hybrid DFT (HSE06) predicts that Na2PbS3SeTh [Pm] has a cell volume V of 207.4 Å³, a number of atoms in the cell of 8 and a volume per atom of 25.92 Å³.
PET-MAD-S 1.6 (machine-learned potential) gives CuGaHf2 [Fm-3m] a unit cell volume of 274.8 Å³ and a number of formula units Z of 4.
r2SCAN+rVV10 predicts that AlNdO6Te [P312] has a cell volume (Z = 1) of 112.5 Å³.
r2SCANh predicts that ZnAlON [Pmc21] has a cell volume (Z = 2) of 87.68 Å³.
PBEsol+SOC gives Au6Si [R-3] a unit-cell volume (hexagonal axes, 21 atoms) of 351.3 Å³.
DFT-PBEsol predicts that As4CdPb2Zn [I-4] has a unit-cell volume of 445.4 Å³ and a number of formula units Z of 2.
DFT (r2SCAN) gives ClSeV [I-4m2] a cell volume of 524.6 Å³ and a number of formula units Z of 8.
DFT (r2SCAN) gives Ir2MnPt [Pmmm] a unit cell volume (Z = 1) of 57.13 Å³.